Computed values

Formula	Space group	Method	Result
Al3IrPtCo	P4mm	PET-OMat-S (machine-learned potential)	unit cell volume (6 atoms) 80.33 Å³
Ti3B4	Immm	r²SCAN+rVV10+SOC	unit cell volume 135.0 Å³; number of atoms in the cell 14
Sr6Sb3O2	I4/mmm	MACE-MPA-0 (machine-learned potential)	unit cell volume 677.0 Å³; number of atoms in the cell 22; volume per atom 30.77 Å³
ordered Hf0.25Ti0.75N	I4/mmm	DFT-r2SCAN	unit cell volume 161.6 Å³; number of atoms in the cell 16; volume per atom 10.10 Å³
NiPd4Co3	Pmm2	EAM (force field)	unit cell volume 105.3 Å³; number of formula units Z 1; volume per atom 13.17 Å³
romarchite (stannous oxide)	-	optB88-vdW	unit cell volume 78.41 Å³; number of formula units Z 2
LaMg2SbO6	R3	LAK	unit cell volume (hexagonal axes) 368.3 Å³; number of atoms in the cell 30
Al7Pd2La3	R-3m	DFT-PBEsol	unit cell volume (hexagonal axes, 36 atoms) 719.6 Å³
yttrium hydride oxide (YHO)	Pnma	r²SCAN+rVV10	unit cell volume 148.9 Å³; number of atoms in the cell 12
ZnCd4Se2Te3	Imm2	r²SCAN+rVV10	unit cell volume 614.3 Å³; number of formula units Z 2
InPd2	R3m	r²SCAN+D3(BJ)-ATM	unit cell volume (hexagonal axes) 152.6 Å³; number of atoms in the cell 9
NiBe	R-3m	DFT-PBE	unit cell volume (hexagonal axes, Z = 3) 53.40 Å³